r²SCAN with HSE06 band edges predicts that a missing aluminum atom in rhombohedral AlZnAsS (space group #160) has a (-/0) defect level above the top of the valence band of 0.68 eV, a (-/0) defect level below the bottom of the conduction band of 1.59 eV, a (3-/2-) defect level above the top of the valence band of 1.90 eV and a (3-/2-) defect level below the bottom of the conduction band of 0.37 eV. r²SCAN+rVV10 with HSE06 band edges gives sulfur incorporated on the fluorine sublattice in trigonal Sc2CF2 (space group #164) a (-/0) defect level above the top of the valence band of 0.06 eV and a (-/0) defect level below the bottom of the conduction band of 1.80 eV. hybrid DFT (HSE06) gives a missing nitrogen atom in triclinic calcium titanium nitride Ca4TiN4 (space group #2) (site multiplicity 2, Wyckoff letter i, coordinates 0.03, 0.29, 0.89) (remark: further charges may be stable) a (+/3+) defect level above the top of the valence band of 0.85 eV, a (+/3+) defect level below the bottom of the conduction band of 1.63 eV, a (0/+) defect level above the top of the valence band of 2.39 eV and a (0/+) defect level below the bottom of the conduction band of 0.09 eV. hybrid DFT (HSE06) predicts that a missing hydrogen atom in orthorhombic BaCl2·H2O (space group #62) (direct coordinates 0.08 0.25 0.66, Wyckoff symbol 4c) has a (0/+) defect level above the top of the valence band of 1.56 eV, a (0/+) defect level below the bottom of the conduction band of 5.06 eV, a (-/0) defect level above the top of the valence band of 1.82 eV and a (-/0) defect level below the bottom of the conduction band of 4.79 eV. hybrid DFT (HSE06) predicts that fluorine incorporated on the selenium sublattice in monoclinic Mg6Se5S (space group #12) (4g site at (0, 0.33, 0)) has a (0/+) defect level above the top of the valence band of 2.76 eV and a (0/+) defect level below the bottom of the conduction band of 0.01 eV. r²SCAN with HSE06 band edges predicts that a missing dysprosium atom in hexagonal CuDy3GeSe7 (space group #173) (remark: further charges may be stable; 4f levels left out) has a (2-/+) defect level above the top of the valence band of 0.41 eV, a (2-/+) defect level below the bottom of the conduction band of 1.63 eV, a (3-/2-) defect level above the top of the valence band of 1.03 eV and a (3-/2-) defect level below the bottom of the conduction band of 1.01 eV. r²SCAN+rVV10 with HSE06 band edges predicts that nitrogen incorporated on the selenium sublattice in orthorhombic diyttrium triselenide (space group #70) (32h site at (0.12, 0.37, 0.21)) (remark: further charges may be stable) has a (-/0) defect level above the top of the valence band of 0.05 eV and a (-/0) defect level below the bottom of the conduction band of 2.03 eV. r²SCAN with HSE06 band edges gives a missing oxygen atom in orthorhombic PZT 20/80 (space group #35) (Wyckoff 2b, (x, y, z) = (0, 0.5, 0.89)) (remark: further charges may be stable) a (+/2+) defect level above the top of the valence band of 2.52 eV and a (+/2+) defect level below the bottom of the conduction band of 0.69 eV. hybrid DFT (HSE06) gives a missing oxygen atom in orthorhombic strontium lanthanum indium oxide SrLaInO4 (space group #29) (site 4a: 0.03 0.46 0.78) (remark: further charges may be stable) a (+/2+) defect level above the top of the valence band of 2.54 eV, a (+/2+) defect level below the bottom of the conduction band of 1.77 eV, a (0/+) defect level above the top of the valence band of 2.74 eV and a (0/+) defect level below the bottom of the conduction band of 1.57 eV. DD-RSH-CAM gives a missing tellurium atom in tetragonal silver magnesium aluminum telluride AgMg2AlTe4 (space group #121) a (0/2+) defect level above the top of the valence band of 1.29 eV, a (0/2+) defect level below the bottom of the conduction band of 1.92 eV, a (-/0) defect level above the top of the valence band of 2.24 eV, a (-/0) defect level below the bottom of the conduction band of 0.97 eV, a (2-/-) defect level above the top of the valence band of 2.75 eV and a (2-/-) defect level below the bottom of the conduction band of 0.46 eV. hybrid DFT (HSE06) gives a germanium–germanium defect pair (Ge_Si–Ge_Si) in beta-trisilicon tetranitride a (2-/0) defect level above the top of the valence band of 4.66 eV and a (2-/0) defect level below the bottom of the conduction band of 1.11 eV. hybrid DFT (HSE06) gives zirconium incorporated on the scandium sublattice in monoclinic Sc2Se2S (space group #12) (4g site at (0, 0.34, 0)) a (0/+) defect level above the top of the valence band of 1.52 eV and a (0/+) defect level below the bottom of the conduction band of 0.01 eV. r²SCAN with HSE06 band edges gives F on O's site in Li5TaO5 (space group C2/m) (site 4i at 0.16 0 0.82) (remark: further charges may be stable) a (0/+) defect level above the top of the valence band of 4.48 eV and a (0/+) defect level below the bottom of the conduction band of 0.88 eV. DFT (r2SCAN) predicts that a vacancy–calcium defect pair (v_Al–Ca_Al) in aluminium nitride (remark: Ca_Al–v_Al(-4) may not be converged; Ca_Al–v_Al can rearrange into a lower defect) has a (4-/3-) defect level above the top of the valence band of 2.73 eV. PBE0 predicts that Hf on Y's site next to Hf on Y's site in cubic Y2O3 (space group Ia-3) has a (+/2+) defect level above the top of the valence band of 5.30 eV, a (0/+) defect level above the top of the valence band of 5.41 eV and a (-/0) defect level above the top of the valence band of 5.72 eV. r²SCAN with HSE06 band edges gives a carbon-on-aluminum antisite in hexagonal Al5C3N (space group #194) (4f (1/3, 2/3, z) with z = 0.05) (remark: further charges may be stable) a (-/+) defect level above the top of the valence band of 1.86 eV and a (-/+) defect level below the bottom of the conduction band of 0.46 eV. r²SCAN with HSE06 band edges gives Al on Hf's site in Ca2Hf7O16 (space group R-3) (site 18f at 0.0 0.37 0.89) a (-/0) defect level above the top of the valence band of 1.21 eV and a (-/0) defect level below the bottom of the conduction band of 4.76 eV. r²SCAN with HSE06 band edges gives lithium incorporated on the mercury sublattice in monoclinic Hg2Ge2AsP3 (space group #5) a (-/0) defect level above the top of the valence band of 0.01 eV and a (-/0) defect level below the bottom of the conduction band of 0.48 eV. hybrid DFT (HSE06) gives magnesium incorporated on the lutetium sublattice in scheelite-type lutetium vanadate (space group #88) a (-/+) defect level above the top of the valence band of 1.02 eV and a (-/+) defect level below the bottom of the conduction band of 3.16 eV. r²SCAN with HSE06 band edges predicts that hydrogen at an interstitial site in orthorhombic TiGeO4 (space group #65) (remark: further charges may be stable) has a (0/+) defect level above the top of the valence band of 2.79 eV and a (0/+) defect level below the bottom of the conduction band of 0.11 eV. DD-RSH-CAM gives silicon incorporated on the gallium sublattice in tetragonal copper gallium aluminum telluride Cu2GaAlTe4 (space group #82) a (0/+) defect level above the top of the valence band of 1.33 eV, a (0/+) defect level below the bottom of the conduction band of 0.57 eV, a (-/0) defect level above the top of the valence band of 1.38 eV and a (-/0) defect level below the bottom of the conduction band of 0.52 eV. DD-RSH-CAM gives lanthanum incorporated on the strontium sublattice in orthorhombic ScCuSrSe2S (space group #63) (remark: further charges may be stable) a (0/+) defect level above the top of the valence band of 1.99 eV and a (0/+) defect level below the bottom of the conduction band of 0.03 eV. hybrid DFT (HSE06) predicts that interstitial selenium in tetragonal ordered BeTe0.6Se0.4 (space group #119) has a (2-/0) defect level above the top of the valence band of 2.50 eV and a (2-/0) defect level below the bottom of the conduction band of 0.15 eV. hybrid DFT (HSE06) gives Ba on Hf's site next to W on Hf's site in monoclinic HfO2 (space group P21/c) a (0/+) defect level above the top of the valence band of 1.02 eV, a (0/+) defect level below the bottom of the conduction band of 4.66 eV, a (-/0) defect level above the top of the valence band of 3.42 eV, a (-/0) defect level below the bottom of the conduction band of 2.27 eV, a (2-/-) defect level above the top of the valence band of 4.04 eV and a (2-/-) defect level below the bottom of the conduction band of 1.65 eV.